Calculated properties

PBEsol predicts that W₂PtNi [Pmmm] has a unit cell volume of 56.54 Å³ and a number of atoms in the cell of 4.
PBEsol predicts that Co₂Al₂Ge [P3̄m1] has a unit cell volume (Z = 1) of 65.88 Å³.
r2SCAN-L gives Ca₂PdNiZn [Imm2] a conventional cell volume of 202.8 Å³ and a number of formula units Z of 2.
HISS predicts that Cs2I3BrF2 [I4mm] has a volume of the unit cell of 608.9 Å³ and a number of formula units Z of 2.
PET-MAD-S 1.6 (machine-learned potential) gives AgIn₃Sb₂Te₂ [P4̄m2] a volume of the conventional unit cell (Z = 1) of 276.2 Å³ and a volume per atom of 34.53 Å³.
PET-OMat-S+D3(BJ) (machine-learned potential) gives CsNa₂VSe₄ [I4̄2m] a unit cell volume of 491.4 Å³, a number of atoms in the cell of 16 and a volume per atom of 30.71 Å³.
PET-MAD-S 1.6 (machine-learned potential) gives D023 ZrAl₃ a unit cell volume (16 atoms) of 276.8 Å³.
r2SCAN+SOC gives Li₂HgBr₄ [Ama2] a unit cell volume of 805.5 Å³ and a number of atoms in the cell of 28.